When NaICl4 (sodium tetrachloroiodate) (C2/c) is calculated with r²SCAN+rVV10, the sodium electric field gradient (Vzz) is -0.35 ×10²¹ V/m², the EFG asymmetry (Na) is 0.25, the unsigned quadrupole coupling constant (QCC) of Na is 0.877 MHz, the position of the highest-frequency peak in the sodium NQR spectrum is 0.443 MHz, the iodine electric field gradient (Vzz) is -178 ×10²¹ V/m² and the EFG asymmetry (I) is 0.00.

We ran r²SCAN+rVV10 on Tl2HgGeSe4 (I-42m) and found that its thallium electric field gradient (Vzz) is -9.10 ×10²¹ V/m², its germanium electric field gradient (Vzz) is -0.53 ×10²¹ V/m², its EFG asymmetry (Ge) is 0.00, its unsigned quadrupole coupling constant (QCC) of Ge is 2.51 MHz and its position of the highest-frequency peak in the germanium NQR spectrum is 0.419 MHz.

When Hf2Ni7 (C2/m) is calculated with r2SCAN meta-GGA, the hafnium electric field gradient (Vzz) is 10.4 ×10²¹ V/m², the EFG asymmetry (Hf) is 0.16, the unsigned quadrupole coupling constant (QCC) of Hf is 848 MHz and the position of the highest-frequency peak in the hafnium NQR spectrum is 181 MHz.

We ran r2SCAN meta-GGA on Sr2PdCuIn4 (Amm2) and found that its palladium electric field gradient (Vzz) is 5.11 ×10²¹ V/m², its EFG asymmetry (Pd) is 0.39, its unsigned quadrupole coupling constant (QCC) of Pd is 81.5 MHz, its position of the highest-frequency peak in the palladium NQR spectrum is 23.8 MHz, its copper electric field gradient (Vzz) is -1.57 ×10²¹ V/m² and its EFG asymmetry (Cu) is 0.62.

We ran r²SCAN+U on Li2CrVO4 (P2/m) and found that its chromium electric field gradient (Vzz) is 1.09 ×10²¹ V/m², its EFG asymmetry (Cr) is 0.80, its unsigned quadrupole coupling constant (QCC) of Cr is 3.94 MHz, its position of the highest-frequency peak in the chromium NQR spectrum is 2.17 MHz, its vanadium electric field gradient (Vzz) is 6.77 ×10²¹ V/m² and its EFG asymmetry (V) is 0.94.

We ran r2SCAN meta-GGA on BiZnInF6 (P312) and found that its bismuth electric field gradient (Vzz) is 13.6 ×10²¹ V/m², its EFG asymmetry (Bi) is 0.00, its unsigned quadrupole coupling constant (QCC) of Bi is 139 MHz, its position of the highest-frequency peak in the bismuth NQR spectrum is 23.1 MHz, its zinc electric field gradient (Vzz) is 0.79 ×10²¹ V/m² and its EFG asymmetry (Zn) is 0.00.

We ran r2SCAN meta-GGA on CaAu4In2Al (R-3m) and found that its calcium electric field gradient (Vzz) is 0.37 ×10²¹ V/m², its EFG asymmetry (Ca) is 0.00, its unsigned quadrupole coupling constant (QCC) of Ca is 0.360 MHz, its position of the highest-frequency peak in the calcium NQR spectrum is 0.077 MHz, its indium electric field gradient (Vzz) is 9.08 ×10²¹ V/m² and its EFG asymmetry (In) is 0.00.

When Dy2Au2In (P4/mbm) is calculated with r2SCAN meta-GGA, the indium electric field gradient (Vzz) is 7.00 ×10²¹ V/m², the EFG asymmetry (In) is 0.00, the unsigned quadrupole coupling constant (QCC) of In is 131 MHz and the position of the highest-frequency peak in the indium NQR spectrum is 21.8 MHz.